{"compound": "TaNb5Te12", "space_group": "No. 12", "method": "r²SCAN+rVV10", "energy above hull [meV/atom]": 36, "cohesive energy [eV/atom]": 4.51, "states at Fermi level [per eV per atom]": 0.57, "unenhanced Sommerfeld coefficient [mJ/(mol K²)]": 24.1, "density [g/cm³]": 7.32, "formation energy with spin-orbit coupling [eV/atom]": -0.488}
{"compound": "MgRh2Ga5", "space_group": "No. 71", "method": "r2SCAN", "energy above hull [meV/atom]": 97, "cohesive energy [eV/atom]": 3.76, "states at Fermi level [per eV per atom]": 0.33, "unenhanced Sommerfeld coefficient [mJ/(mol K²)]": 6.24, "density [g/cm³]": 7.57}